AgMoO6P (space group P21/c, #14), S-on-O substitution, at (0.04, 0.16, 0.76) on a 4e lattice site
functional: r2SCAN with HSE06 band edges
(4+/3+) defect level above the top of the valence band: 0.38 eV
(4+/3+) defect level below the bottom of the conduction band: 2.98 eV
(+/0) defect level above the top of the valence band: 1.12 eV
(+/0) defect level below the bottom of the conduction band: 2.23 eV

monoclinic zirconia, F-on-O substitution
functional: DFT-HSE06
(+/0) defect level above the top of the valence band: 5.07 eV
(+/0) defect level below the bottom of the conduction band: 0.14 eV

Rh3Pa3Sb4 (space group I-43d, #220), O-on-Sb substitution
functional: r2SCAN with HSE06 band edges
(−/2−) defect level above the top of the valence band: 0.54 eV
(−/2−) defect level below the bottom of the conduction band: 0.37 eV

4H-silicon carbide, complex formed by an Al-on-Si substitution and an interstitial H atom
functional: DFT-HSE06
(0/2−) defect level above the top of the valence band: 2.59 eV
(0/2−) defect level below the bottom of the conduction band: 0.55 eV

InAsSe3 (space group Cmc21, #36), Mg-on-In substitution
functional: r2SCAN+rVV10 with HSE06 band edges
(0/−) defect level above the top of the valence band: 0.01 eV
(0/−) defect level below the bottom of the conduction band: 1.21 eV

delta-strontium metasilicate, native Si interstitial
functional: r2SCAN with HSE06 band edges
(0/−) defect level above the top of the valence band: 4.39 eV
(0/−) defect level below the bottom of the conduction band: 1.80 eV
(−/2−) defect level above the top of the valence band: 5.61 eV
(−/2−) defect level below the bottom of the conduction band: 0.58 eV

magnesium selenite (MgSeO3) (space group Pnma, #62), C-on-O substitution, on the 8d position, fractional coordinates 0.18, 0.08, 0.36
functional: r2SCAN with HSE06 band edges
(4+/2+) defect level above the top of the valence band: 1.52 eV
(4+/2+) defect level below the bottom of the conduction band: 4.09 eV
(2+/+) defect level above the top of the valence band: 1.84 eV
(2+/+) defect level below the bottom of the conduction band: 3.77 eV
(−/2−) defect level above the top of the valence band: 2.89 eV
(−/2−) defect level below the bottom of the conduction band: 2.73 eV

wurtzite gallium nitride (space group P63mc, #186), complex formed by an Al-on-Ga substitution and a native N interstitial
functional: DFT-r2SCAN
(3+/2+) defect level above the top of the valence band: -0.34 eV
(2+/+) defect level above the top of the valence band: -0.25 eV
(+/0) defect level above the top of the valence band: 1.39 eV
(0/−) defect level above the top of the valence band: 1.87 eV

cubic indium arsenide (space group F-43m, #216), interstitial Cl atom
functional: DFT-HSE06
(+/0) defect level above the top of the valence band: 0.43 eV
(+/0) defect level below the bottom of the conduction band: 0.00 eV

amorphous In2O3, interstitial Cl, mean over sites
functional: DFT-r2SCAN
remark: the same calculation in HSE06 failed its lab check; a learned potential made the glass
(+/0) defect level above the top of the valence band: 0.90 eV
(0/−) defect level above the top of the valence band: 0.42 eV
(+/−) defect level above the top of the valence band: 0.66 eV

CuAu-type In0.5Ga0.5As, arsenic–indium divacancy, ordered alloy
functional: DFT-r2SCAN
(+/0) defect level above the top of the valence band: -0.01 eV

Sn(IO3)4 (space group P-1), N on O's site, site 2i at 0.21 0.06 0.2
functional: DFT-HSE06
(0/−) defect level above the top of the valence band: 1.87 eV
(0/−) defect level below the bottom of the conduction band: 2.33 eV